Calculated properties

According to r2SCAN, cobalt distannide (CoSn2) [C2/m, monoclinic] has a color coordinate L* of 77, an a* coordinate in CIELAB color space of 0.00, a b* of 1 and a chroma C* of 1.
According to r2SCAN, PdCoNb [Cmcm, orthorhombic] has a color coordinate L* of 80, an a* coordinate in CIELAB color space of -1, a b* of 0.00 and a chroma C* of 1.
At the r2SCAN level, NpNi2Si2 [I4/mmm] shows a color coordinate L* of 72, an a* coordinate in CIELAB color space of 2, a b* of 4 and a chroma C* of 4.
At the r2SCAN level, GdCo4B [P6/mmm] shows a color coordinate L* of 80, an a* coordinate in CIELAB color space of 0.00, a b* of 2 and a chroma C* of 2.